First-principles data

At the r²SCAN level, O3-ScNaO₂ (R-3m, #166) (T/K = 600) shows a lattice thermal conductivity along the a axis within a single 100 nm grain of 6.1 W/(m·K), a κL along b in a single 100 nm grain of 6.1 W/(m·K) and a κL along c in a single 100 nm grain of 2.7 W/(m·K). At the r²SCAN level, Pt2Al (Pmma) (+3% biaxial strain in the (001) plane, other dimensions held) shows a D(E) averaged from about 0.4 eV below to about 0.4 eV above EF of 0.265 states/eV per atom, an E_strained − E_unstrained of 37.91 meV/atom and an average of the two in-plane principal stresses (tension taken as positive) of 12.60 GPa. At the HSE06 with spin–orbit coupling level, InAs0.5625P0.4375/In0.75Ga0.25As0.625P0.375 on InP(001) shows a CBO (second layer − the first layer) of 0.0115 eV, a VBO (first layer − the second layer) of 0.0416 eV, a theoretical Eg(first layer) of 0.767 eV and a theoretical Eg(second layer) of 0.820 eV. At the r2SCAN+rVV10 level, glassy 52SnO₂-35ZnO-13WO₃ (mol%) (remark: a learned potential made the glass) shows a density (d) of 6.563 g/cm^3, a Young's modulus of 105.374 GPa, a ⟨CN_cation⟩ of 5.323, an average nearest-neighbor bond length of 2.020 Å and a formation energy E_f of -1.803 eV/atom.